crystal & space group & functional & result & measured \\
\hline
tetragonal Sc3Se & I-4 & DFT-r2SCAN & Curie temperature 50 K; mean field temperature 83 K; Curie Weiss temperature 83 K; magnon bandwidth 231 meV & - \\
orthorhombic CrFeAl12 & Amm2 & DFT-r2SCAN & Curie temperature 160 K; mean field temperature 196 K & - \\
monoclinic SrLa2RhO6 & P21/c & DFT-r2SCAN & Curie temperature 18 K; mean field temperature 23 K; Curie Weiss temperature 23 K; magnon bandwidth 22 meV; spin wave stiffness 65 meV Å²; exchange stiffness 0.18 pJ/m & - \\
ScTaVO6 & P42nm & r2SCAN+U & Curie temperature 5.1 K; mean field temperature 7.2 K; Curie Weiss temperature 7.2 K; magnon bandwidth 7.6 meV; spin wave stiffness 12 meV Å²; exchange stiffness 0.05 pJ/m & - \\
tetragonal VNi6Ge & P4/mmm & DFT-r2SCAN & Curie temperature 9.0 K; mean field temperature 11 K; Curie Weiss temperature 11 K; magnon bandwidth 42 meV & - \\
CaSnVF6 & P-31c & r2SCAN+U & Curie temperature 1.2 K; mean field temperature 1.4 K; Curie Weiss temperature 1.4 K; magnon bandwidth 0.38 meV; spin wave stiffness 2.0 meV Å²; exchange stiffness 0.02 pJ/m & - \\
orthorhombic Ti4VN & Cmc21 & DFT-r2SCAN & Curie temperature 548 K; mean field temperature 792 K; Curie Weiss temperature 792 K; magnon bandwidth 616 meV & - \\
cubic Ba2YHfO6 & Fm-3m & DFT-r2SCAN & Curie temperature 131 K; mean field temperature 175 K; Curie Weiss temperature 175 K; magnon bandwidth 817 meV & - \\
Ca2GaMoO6 & P21/c & r2SCAN+U & Curie temperature 15 K; mean field temperature 20 K; Curie Weiss temperature 20 K; magnon bandwidth 17 meV; spin wave stiffness 46 meV Å²; exchange stiffness 0.16 pJ/m & - \\
monoclinic MgMnV2O6 & C2/c & r2SCAN+U & Curie temperature 107 K; mean field temperature 169 K; Curie Weiss temperature 50 K; magnon bandwidth 133 meV; spin wave stiffness 48 meV Å²; exchange stiffness 1.2 pJ/m & - \\
rhombohedral chromium(III) sulfide & R-3 & DFT-r2SCAN & Curie temperature 95 K; mean field temperature 173 K; Curie Weiss temperature -137 K; magnon bandwidth 33 meV & Curie temperature 120 K (rhombohedral), Curie-Weiss temperature -636 K (β) \\
tetragonal Na2MoF6 & P42/mnm & r2SCAN+U & Curie temperature 0.80 K; mean field temperature 1.2 K; Curie Weiss temperature 1.2 K; magnon bandwidth 0.63 meV; spin wave stiffness 1.1 meV Å²; exchange stiffness 0.01 pJ/m & - \\
tetragonal YCo4Ge2 & P42/mnm & DFT-r2SCAN & Curie temperature 768 K; mean field temperature 1150 K; Curie Weiss temperature 1150 K; magnon bandwidth 707 meV & - \\